Q: What does r²SCAN+U give for YTiF₆ (Immm, orthorhombic)?
A: The computed electronic band gap is 1.82 eV.